Calculated properties

At the GGA-PBEsol level, rhombohedral HfZr4CN4 in R3m, rhombohedral shows a cell volume V (hexagonal axes) of 357.4 Å³ and a number of formula units Z of 3.